First-principles data

| Formula | Space group | Method | Remark | Formation energy [eV per atom] | expt. |
|---|---|---|---|---|---|
| monoclinic SrCuBiSe3 | P2_1/m | WC | doubtful: it includes the strain energy of another functional's geometry | -0.90 | - |
| cubic Rb3NbSe4 | I-43m | r2SCAN-L | - | -1.26 | - |
| GaAl4As2Sb3 | R3m | DFT (r2SCAN) | - | -0.37 | - |
| triclinic P2TeO7 | P-1 | r2SCAN+rVV10 | - | -1.94 | P2TeO7 (phase not stated): formation enthalpy = -1.9961 eV/atom (298 K) |
| tetragonal Y2Cu3As4 | P4/nmm | r2SCAN+rVV10 | - | -0.78 | - |
| orthorhombic silica (SiO2) | Cmcm | DFT (r2SCAN) | - | -3.00 | SiO2 (α-quartz): formation enthalpy = -910.7 kJ/mol (298 K, assessed for consistency with phase equilibria) |
| hexagonal LaRh2Al9 | P6/mmm | DFT (r2SCAN) | - | -0.58 | - |
| tetragonal Cs4OAt2 | I4/mmm | r2SCAN+rVV10 | - | -1.45 | - |
| NiPt3Co4 | C222 | optPBE-vdW | - | -0.05 | - |
| orthorhombic NiPt5 | Cmmm | DFT (r2SCAN) | - | -0.07 | - |
| Ca4AgAu3P4 | Imm2 | hybrid DFT (HSE06) | - | -0.90 | - |
| TaPtSi | P63mc | DFT (r2SCAN) | - | -0.55 | - |
| orthorhombic Mo2NbW5 | Cmmm | optPBE-vdW | - | -0.03 | - |
| tetragonal HfMnRhFe | P-42m | DFT (r2SCAN) | doubtful: it includes the strain energy of another functional's geometry | -0.33 | - |
| TiV2O6 | P42/mnm | DFT (r2SCAN) | - | -2.83 | - |
| tetragonal LaY2In9 | P4/mmm | DFT (r2SCAN) | - | -0.55 | - |